Calculated properties

At the DFT-r2SCAN level, Zn2SiO5(100) (Imm2, orthorhombic) (terminated by 2 Zn over 2 O, from the bulk band edges) shows a surface electron affinity χ of 3.93 eV.

According to DFT-r2SCAN, lanthanum copper oxyselenide(100) (P4/nmm, tetragonal) (terminated by LaCuOSe over LaCuOSe, from the bulk band edges) has a surface electron affinity χ of 1.86 eV.

At the DFT-PBEsol level, MnLaSbO6(11-20) (P312, trigonal) (7.7 Å film) shows a surface electron affinity χ of 4.86 eV.

According to DFT (LDA), ordered In0.5Al0.5Se(100) (C2/c, monoclinic) (12.0 Å film) has a surface electron affinity χ of 5.33 eV.

At the DFT-r2SCAN level, SnZrCa2O6(11-20) (R3, rhombohedral) (terminated by O over O and O, from the bulk band edges) shows a surface electron affinity χ of 1.85 eV.

According to DFT-HSE06, 2H-silver cobalt oxide(10-10) (terminated by AgO2 over 2 Co, from the bulk band edges) has a surface electron affinity χ of 3.75 eV.

According to DFT-r2SCAN, lithium hexafluorotitanate(001) (P42/mnm, tetragonal) (terminated by LiF2 over TiF2, from the bulk band edges) has a surface electron affinity χ of 3.67 eV.

At the r2SCAN+rVV10 level, Mg2CaSb2(10-12) (P-3m1, trigonal) (terminated by Sb over Mg, from the bulk band edges) shows a surface electron affinity χ of 3.32 eV.

According to r2SCAN+rVV10, Ruddlesden-Popper Zr3Ba4S10(001) (I4/mmm, tetragonal) (terminated by S over Ba, from the bulk band edges) has a surface electron affinity χ of 3.75 eV.

At the DFT-HSE06 level, beta-germanium telluride(110) (terminated by GeTe over GeTe, from the bulk band edges) shows a surface electron affinity χ of 3.91 eV. Experiment gives GeTe (R3m) a surface electron affinity of 4.2 eV (2e+20 carriers per cm³, from Al-Al2O3-GeTe junction, tunnelling).

At the rev-vdW-DF2 level, ordered PbS0.2Te0.8(010) (C2/m, monoclinic) (9.0 Å film) shows a surface electron affinity χ of 3.78 eV.

At the DFT-HSE06 level, Mo4GaSe8(111) (F-43m, cubic) (terminated by Ga over Se, from the bulk band edges) shows a surface electron affinity χ of 5.25 eV.

According to DFT-HSE06, the (100) surface of Ba2YInTe5 (Cmc21) (ending in half a plane of Ba2YInTe5 over Ba2YInTe5, from the bulk band edges) has a surface electron affinity χ of 3.56 eV.

At the r2SCAN+rVV10 level, a nanosheet of In2Ca2S5 shows an electron affinity χ of 4.54 eV.

According to DFT-r2SCAN, the (110) surface of UFe4P12 (Im-3) (ending in P over 2 P, from the bulk band edges) has a surface electron affinity χ of 4.51 eV.

According to DFT-r2SCAN, ordered Mg0.5Zn0.5SiP2(101) (I-4, tetragonal) (terminated by a half layer of P over Zn, from the bulk band edges) has a surface electron affinity χ of 4.45 eV.

At the r2SCAN+rVV10 level, InGdBa3S6(05-54) (R-3c, rhombohedral) (terminated by S over S and S, from the bulk band edges) shows a surface electron affinity χ of 2.47 eV.

At the DFT-HSE06 level, Zr2FeNaF11(11-1) (C2/m, monoclinic) (terminated by F over F and Zr, from the bulk band edges) shows a surface electron affinity χ of 2.63 eV.

At the DFT-HSE06 level, the (11-1) surface of MgGa2F6 (C2/c) (ending in half a plane of Ga2F2 over Ga, from the bulk band edges) shows a surface electron affinity χ of 2.34 eV.

At the DFT-HSE06 level, the (001) surface of SrV2O6 (Pnma) (ending in O over O and VO, from the bulk band edges) shows a surface electron affinity χ of 3.94 eV.

At the r2SCAN+U level, double perovskite TaCrCa2O6(10-1) (terminated by 2 O over O, from the bulk band edges) shows a surface electron affinity χ of 2.65 eV.

According to DFT-r2SCAN, WCuO3F2(001) (P21/m, monoclinic) (terminated by a half layer of Cu over 2 F, from the bulk band edges) has a surface electron affinity χ of 6.41 eV.

At the DFT-r2SCAN level, the (100) surface of KAuS5 (Ibam) (ending in 4 S over S, from the bulk band edges) shows a surface electron affinity χ of 3.92 eV.

At the r2SCAN+U level, Ni3Fe4P6O24(010) (P-1, triclinic) (terminated by a half layer of O over a half layer of O and FeO, from the bulk band edges) shows a surface electron affinity χ of 5.17 eV.